First-principles data

Within r2SCAN meta-GGA, InAlN2 (indium aluminum nitride) in R-3m, No. 166 (+0.8% biaxial strain in the (11-20) plane) is found to have an elastic strain energy of 1.868 meV/atom and a half-trace of the in-plane stress tensor (compression negative) of 3.845 GPa.